Crystal; Symmetry; Theory; Result
monoclinic Ni4ZnN; C2/c; r²SCAN; "NN Ni–N separation 1.84 Å; NN Ni–Zn separation 2.51 Å"
monoclinic Sr2InPbP; P21/m; r2SCAN+rVV10; "NN In–P separation 2.48 Å; NN In–Pb separation 2.85 Å; NN Sr–P separation 2.96 Å"
monoclinic LiCrHfSe4; P2/m; r²SCAN; "NN Cr–Se separation 2.58 Å; NN Hf–Se separation 2.66 Å; NN Li–Se separation 2.71 Å"
orthorhombic RuTe2; -; r²SCAN; NN Ru–Te separation 2.64 Å
triclinic BaAgPb2F8; P-1; r²SCAN; "NN Ag–F separation 2.09 Å; NN Pb–F separation 2.38 Å; NN Ba–F separation 2.60 Å"
Y7MnCl12; R-3; r2SCAN+rVV10; "NN Y–Mn separation 2.61 Å; NN Y–Cl separation 2.66 Å"
monoclinic Ba6Cu2Sn7; C2/m; r²SCAN; "NN Cu–Sn separation 2.79 Å; nearest-neighbour spacing d(Sn–Sn) 2.94 Å; NN Ba–Sn separation 3.51 Å"
tetragonal La2RhGa10; I4/mmm; r²SCAN; "nearest-neighbour spacing d(Ga–Ga) 2.44 Å; NN Rh–Ga separation 2.54 Å; NN La–Ga separation 3.24 Å"
Ca2Rh2O7; Fd-3m; r²SCAN; "NN Rh–O separation 1.95 Å; NN Ca–O separation 2.20 Å"
monoclinic La6AsTe3S2; C2/m; r2SCAN+rVV10; "NN La–S separation 2.95 Å; NN La–As separation 2.99 Å; NN La–Te separation 3.25 Å"
RbMgMoCl6; P312; r2SCAN+U+rVV10; "NN Mo–Cl separation 2.47 Å; NN Mg–Cl separation 2.50 Å; NN Rb–Cl separation 3.23 Å"
orthorhombic Cu14AuGa; Amm2; r²SCAN; "nearest-neighbour spacing d(Cu–Cu) 2.50 Å; NN Cu–Au separation 2.57 Å; NN Cu–Ga separation 2.57 Å"